DFT results

r2SCAN+rVV10 run on Be4 Se3 Te1 (P4̄3m) finished: net moment = 0.00 μB/formula unit
DFT-HSE06 run on HgAs2 (P41212) finished: net moment = 0.00 μB/formula unit
r2SCAN+rVV10 run on In2 Li2 Mg5 O9 (Cm) finished: net moment = 0.00 μB/formula unit
HSE06+D3(BJ) run on 2H-VS₂ (P6₃/mmc) (remark: other calculations of this phase find no net moment) finished: net moment = 1.00 μB/formula unit
DFT-r2SCAN run on Al4Si3 (R3) finished: net moment = 0.00 μB/formula unit
DFT-r2SCAN run on H2 Li1 P1 Se2 (C2/m) finished: net moment = 0.00 μB/formula unit
DFT-HSE06 run on Eu2 F1 H3 (P3̄m1) (remark: another spin order may be lower) finished: net moment = 14.00 μB/formula unit
r2SCAN+rVV10 run on Cu2 Hg1 S1 Sn1 Te3 (Cm) finished: net moment = 0.00 μB/formula unit